With r²SCAN+rVV10, we obtain for TaNbRu2 (P4/mmm, no. 123) a unit cell volume of 63.17 Å³ and a number of formula units Z of 1.
With LDA+U, we obtain for NaLaS2 (R-3m, no. 166) a unit cell volume (hexagonal axes, Z = 3) of 286.6 Å³ and a volume per atom of 23.88 Å³.
With r2SCAN, we obtain for La2YP2 (I4/mmm, no. 139) a unit cell volume of 304.3 Å³ and a number of formula units Z of 2.
With PBEsol, we obtain for La2Ni2SiP (P-6m2, no. 187) a unit cell volume (6 atoms) of 115.2 Å³.
With SevenNet-0 (machine-learned potential), we obtain for MgZnIn4S8 (F-43m) a unit cell volume of 1265 Å³, a number of atoms in the cell of 56 and a volume per atom of 22.59 Å³.
Calculations on Y2PtAu4In (R3m) with r2SCAN yield a unit cell volume (hexagonal axes, Z = 3) of 485.0 Å³.
Calculations on CsCl-type FeTi with PET-OMat-S (machine-learned potential) yield a unit cell volume (2 atoms) of 25.77 Å³.
With r2SCAN, we obtain for TaCl5 (C2/m) a unit cell volume (72 atoms) of 2066 Å³.
Calculations on Zn4Fe4ScRh3O16 (C2/m) with HSE06 yield a unit cell volume of 611.0 Å³, a number of atoms in the cell of 56 and a volume per atom of 10.91 Å³.
With r2SCAN, we obtain for Mg4NiAu2 (R-3m, no. 166) a unit cell volume (hexagonal axes, Z = 3) of 377.6 Å³ and a volume per atom of 17.98 Å³.
Calculations on CsGdBeTe3 (Cmcm, no. 63) with r2SCAN yield a unit cell volume (Z = 4) of 871.9 Å³.
Calculations on KPF6 (R-3, no. 148) with PBEsol yield a unit cell volume (hexagonal axes, Z = 3) of 326.9 Å³.
Calculations on C13H10N4O5 (C2, no. 5) with r²SCAN+D3(BJ)-ATM yield a unit cell volume (Z = 2) of 615.4 Å³ and a volume per atom of 9.615 Å³.
With r2SCAN, we obtain for MgAl2Ti5N9H2 (R3m, no. 160) a unit cell volume (hexagonal axes, Z = 3) of 553.5 Å³.
With PBEsol, we obtain for ScAlN2 (R-3m, no. 166) a unit cell volume (hexagonal axes) of 117.1 Å³, a number of formula units Z of 3 and a volume per atom of 9.758 Å³.
Calculations on Cr2WNi9 (P-3m1, no. 164) with PBEsol yield a unit cell volume (12 atoms) of 132.9 Å³.
With r2SCAN, we obtain for La3ONS2 (C2/m, no. 12) a unit cell volume (28 atoms) of 648.2 Å³ and a volume per atom of 23.15 Å³.
Calculations on V9Cu (Cmmm, no. 65) with MACE-MPA-0 (machine-learned potential) yield a unit cell volume (Z = 2) of 264.0 Å³.
Calculations on Lu2CoGa8 (P4/mmm) with r2SCAN yield a unit cell volume (Z = 1) of 186.3 Å³.
With r²SCAN+U, we obtain for Co2IBr3 (P2221, no. 17) a unit cell volume (12 atoms) of 397.2 Å³ and a volume per atom of 33.10 Å³.
With r²SCAN+rVV10, we obtain for RbHgTlTe (F-43m, no. 216) a unit cell volume (Z = 4) of 553.3 Å³.
Calculations on SrNiN (Cmcm, no. 63) with r²SCAN+rVV10 yield a unit cell volume (Z = 4) of 217.8 Å³ and a volume per atom of 18.15 Å³.
With r2SCAN, we obtain for Mg2RhSi (P63/mmc, no. 194) a unit cell volume (8 atoms) of 133.0 Å³.
Calculations on NaPbCuO4 (Imma) with r2SCAN yield a unit cell volume of 379.4 Å³ and a number of atoms in the cell of 28.
With PBE+D3(BJ), we obtain for InTe (P63/mmc, no. 194) a unit cell volume of 283.4 Å³ and a number of formula units Z of 4.
With OFR2, we obtain for VAu2 (Cmcm, no. 63) a unit cell volume of 194.6 Å³ and a number of atoms in the cell of 12.
With r²SCAN+rVV10, we obtain for KTlPbO2 (C2/m, no. 12) a unit cell volume of 409.0 Å³ and a number of atoms in the cell of 20.
Calculations on KGaH4 (F-43m, no. 216) with PBEsol yield a unit cell volume of 367.2 Å³ and a number of formula units Z of 4.
With r2SCAN, we obtain for Hf3Ir5 (Cmmm, no. 65) a unit cell volume (16 atoms) of 261.9 Å³.
With PET-OMat-S (machine-learned potential), we obtain for CoMo2Si2 (C2/m, no. 12) a unit cell volume (20 atoms) of 267.7 Å³.
Calculations on SnPbZr2O6 (Pmm2) with LDA yield a unit cell volume (Z = 1) of 139.2 Å³.
Calculations on Ba2PbOsO6 (C2/m, no. 12) with r2SCAN yield a unit cell volume of 317.8 Å³, a number of atoms in the cell of 20 and a volume per atom of 15.89 Å³.